formula	space group	system	theory	result
SrLaTi2O6	Pc	-	r2SCAN+U	magnitude of the La quadrupole coupling constant 45.9 MHz; maximum lanthanum nuclear quadrupole resonance (NQR) frequency 9.52 MHz
orthorhombic Lu3Cu3Ga8	Immm	-	DFT (r2SCAN)	average interband ε₂ between 800 and 2500 nm 41
In2B3As3Sb2	Imm2	-	DFT-PBEsol	DOS within ~0.2 eV of EF 0.414 states/eV per atom
monoclinic Tl2CS3 (thallous thiocarbonate)	C2/c	electrons	r2SCAN with spin–orbit coupling	Seebeck coefficient α for a doping density of 1e+18/cm³ at 300 K -576 μV/K; Seebeck coefficient α for a doping density of 1e+19/cm³ at 300 K -379 μV/K; Seebeck coefficient α for a doping density of 1e+20/cm³ at 300 K -193 μV/K; Seebeck coefficient α for a doping density of 1e+21/cm³ at 300 K -65 μV/K